formula & space group & system & theory & remark & result \\
\hline
C$_8$H$_6$Br$_4$ & P-1 & - & r2SCAN+rVV10 & - & shear modulus G 4.1 GPa; Young's modulus 11.1 GPa; Poisson's ratio ν 0.34; density 2.71 g cm⁻³; B 10.8 GPa; universal anisotropy index A^U 3.0 \\
Co7 Ir1 Ni2 & C2/m & - & DFT (r2SCAN) & - & zz component of the Ni electric-field-gradient tensor in its principal axis system -1.12 ×10²¹ V/m²; magnitude of the Ni quadrupole coupling constant 4.37 MHz; highest ν$_{NQR}$(Ni) 2.19 MHz \\
KNpH2Cl8 & P-1 & - & r2SCAN+rVV10 & - & E$_{hull}$ 11 meV/atom; crystal binding energy relative to isolated atoms 3.29 eV per atom; density 3.05 g cm⁻³; spin-orbit-corrected formation energy per atom -1.554 eV per atom \\
Al1 Ge1 Sr2 & Amm2 & - & DFT (r2SCAN) & - & heat of formation -0.5 eV per atom \\
Ba4 Fe2 O16 Si3 Zn3 & P1 & - & DFT (r2SCAN) & - & computed bandgap 2.0 eV \\
HgAs2O6 & P-31m & - & r2SCAN+SOC & - & σ/τ at zero doping and T = 900 K 0.0022 ×10¹⁸ per Ω m s \\
Cl6 O1 S1 Zr1 & P2$_1$/c & - & r2SCAN+rVV10 & - & conduction-band density-of-states effective mass 4.8 m0; N$_c$ at 300 K 2.6e+20 cm⁻³; energy distance from the lowest conduction band to the next 0.00 eV; hole effective mass m$_p$* 6.9 m0; valence band DOS mass 10 m0; N$_v$ at 300 K 8.3e+20 cm⁻³ \\
Bi1 Cs3 La2 Se6 & C2/m & - & r2SCAN+rVV10 & - & computed direct band gap 2.89 eV; computed band gap including spin-orbit coupling 2.31 eV \\
Pd3 Pt4 Ta1(001) surface & I4/mmm & - & the study of adsorption in the RPA (on RPBE's orbitals and structures) & - & E$_{top}$ − E$_{other}$ for CO (RPA, most favorable other site) 0.35 eV \\
cubic ZrOS & - & sulfur antisite on the oxygen site ($\mathrm{S_{O}}$) & r2SCAN with HSE06 band edges & further charges may be stable & number of unpaired electrons (q = +4) 0.00; number of unpaired electrons (q = +2) 0.00; number of unpaired electrons (q = +1) 1; number of unpaired electrons (q = 0) 0.00 \\
T2-MgAl$_2$C$_2$ & - & missing aluminum atom ($\mathrm{v_{Al}}$), in the growth that favours it most & r2SCAN with HSE06 band edges & - & formation energy with the Fermi level at midgap 2.88 eV \\
Ir$_3$W gate electrode on amorphous ZrO$_2$ & - & - & DFT (r2SCAN) & a learned potential made the glass & work function of the separated electrode 4.88 eV; W$_{sep}$ (unrelaxed) 2.24 J m⁻² \\